DFT (r2SCAN) gives Ta3NbCo2 (space group Fmm2) (remark: metallic, and in good metals electrons carry most of the heat) a B/G ratio of 2.95, a longitudinal wave speed c_L of 4.95 km s⁻¹, a transverse sound velocity of 2.39 km s⁻¹, an average speed of sound of 2.69 km s⁻¹, a Debye temperature T_D of 323 K and a lower limit of lattice thermal conductivity of 0.88 W/(m K).